Cu4Pt5Fe [P4/mmm]
functional: DFT-r2SCAN
field gradient Vzz (Fe): 1.41 ×10²¹ V/m²
field gradient's asymmetry (Fe): 0.00